Simulation summary

Crystal  Space group  Theory  Result
Zn3Mg5S8  R3m  MACE-MPA-0 (machine-learned potential)  conventional cell volume (hexagonal axes) 839.7 Å³; number of formula units Z 3
NaLi2AgI4  I-42m  PET-MAD-S 1.6+D3(BJ) (machine-learned potential)  conventional cell volume 556.2 Å³; number of atoms in the cell 16; volume per atom 34.76 Å³
Hf2Si6C5Ge3  P3m1  rev-vdW-DF2  conventional cell volume 232.7 Å³; number of atoms in the cell 16; volume per atom 14.54 Å³
YPd2F8  C2/m  r2SCAN  conventional cell volume (22 atoms) 319.2 Å³
NbTaAg2O6  R-3  PBEsol  conventional cell volume (hexagonal axes) 356.6 Å³; number of formula units Z 3
Al2ScYN4  P2/m  SevenNet-0 (machine-learned potential)  conventional cell volume (8 atoms) 87.25 Å³
TiC  R3m  PET-OMat-S (machine-learned potential)  conventional cell volume (hexagonal axes) 326.1 Å³; number of formula units Z 12
brownmillerite-type Co2Sr2O5  Ima2  HSE06+D3  conventional cell volume (36 atoms) 466.2 Å³
W2AlB2  Pmmn  r2SCAN  conventional cell volume (Z = 2) 110.5 Å³
Y2Fe2In  Cmmm  r2SCAN  conventional cell volume 207.2 Å³; number of atoms in the cell 10
DyKSe2  R-3m  HSE06  conventional cell volume (hexagonal axes) 349.2 Å³; number of formula units Z 3
GaAu2Sr2Si  P-6m2  r2SCAN  conventional cell volume 151.9 Å³; number of atoms in the cell 6
InYBa2Se5  Cmc21  r2SCAN  conventional cell volume (36 atoms) 1094 Å³
Zn2InSb2  I4/mmm  PET-MAD-S 1.6 (machine-learned potential)  conventional cell volume 250.0 Å³; number of formula units Z 2
Cd3ZnO4  P-43m  PBE  conventional cell volume 126.2 Å³; number of formula units Z 1
SnLi4S3O  Cmc21  PBE  conventional cell volume (Z = 4) 634.7 Å³
AgPt2Mg  I4/mmm  r2SCAN  conventional cell volume 126.9 Å³; number of atoms in the cell 8
PtRuHfSi2  I-4m2  PET-OMAD-S (machine-learned potential)  conventional cell volume (Z = 2) 152.3 Å³
SnSiF  P-1  r2SCAN+rVV10  conventional cell volume 1579 Å³; number of formula units Z 24; volume per atom 21.93 Å³
AlSb  -  PBEsol  conventional cell volume 233.2 Å³; number of atoms in the cell 8
VCsOF3  Pbam  r2SCAN+rVV10  conventional cell volume (Z = 4) 398.6 Å³; volume per atom 16.61 Å³
Sr2OI2  Cmmm  SevenNet-0+D3(BJ) (machine-learned potential)  conventional cell volume 300.6 Å³; number of atoms in the cell 10
Sn4IrNi3La2  P4mm  r2SCAN  conventional cell volume 208.3 Å³; number of atoms in the cell 10; volume per atom 20.83 Å³
SnLi2Na2O4  C2/m  PBEsol  conventional cell volume 213.6 Å³; number of atoms in the cell 18; volume per atom 11.87 Å³